Simulation summary

[PET-OMAD-S (machine-learned potential)] TaNb2Au6In3 in Cmmm: volume of the conventional unit cell = 435.6 Å³, number of formula units Z = 2, volume per atom = 18.15 Å³
[r2SCAN meta-GGA] hexagonal MgPdAg in P63/mmc: unit cell volume = 98.70 Å³, number of atoms in the cell = 6
[r2SCAN meta-GGA] monoclinic La3BiO3 in C2/c: cell volume V = 2776 Å³, number of formula units Z = 16
[r²SCAN+rVV10] rhombohedral boron monoselenide (BSe) in R3m: unit-cell volume (hexagonal axes, 12 atoms) = 195.4 Å³, volume per atom = 16.28 Å³
[PBE+U] orthorhombic Na2CrV2O8 in Pba2: cell volume V (26 atoms) = 424.1 Å³, volume per atom = 16.31 Å³
[SevenNet-0 (machine-learned potential)] KAuSi2 in P4/mmm: cell volume = 157.8 Å³, number of atoms in the cell = 4
[MS-PBEl] tetragonal Mg8Cu2AlZn in P422: unit cell volume (12 atoms) = 232.3 Å³, volume per atom = 19.36 Å³
[r2SCAN meta-GGA] monoclinic In2S2Se in Cc: cell volume (20 atoms) = 564.1 Å³, volume per atom = 28.20 Å³
[r²SCAN+SOC] α-LiBi: conventional cell volume = 48.18 Å³, number of atoms in the cell = 2
[r²SCAN+rVV10] orthorhombic Cs2TiS4 in C2221: conventional cell volume = 796.3 Å³, number of formula units Z = 4
[rVV10] monoclinic ZnPSeS2 in C2/m: cell volume V = 435.7 Å³, number of formula units Z = 4
[r2SCAN meta-GGA] orthorhombic RhNiAl2 in Pmma: volume of the conventional unit cell (Z = 2) = 100.5 Å³
[r2SCAN meta-GGA] hexagonal KInMo6S6 in P-6: conventional cell volume (14 atoms) = 296.1 Å³
[PET-OMat-S (machine-learned potential)] monoclinic Co4Pd3Ni2 in C2/m: volume of the conventional unit cell (Z = 2) = 224.3 Å³, volume per atom = 12.46 Å³
[DFT-LDA] hexagonal Ru3Al2 in P-6m2: cell volume V (5 atoms) = 74.82 Å³
[DFT (PBEsol)] tetragonal In3Ga2Bi5 in P4/mmm: unit cell volume = 267.4 Å³, number of formula units Z = 1, volume per atom = 26.74 Å³